DFT results

| Formula | Symmetry | Method | Optical birefringence | Optical index n |
|---|---|---|---|---|
| CdGaAlSiAs4 | I-4 | r2SCANh, of the electrons alone, at long wavelengths | 0.009 | 3.139 |
| ThNCl | P4/nmm | r2SCAN, of the electrons alone, at long wavelengths | 0.188 | 2.334 |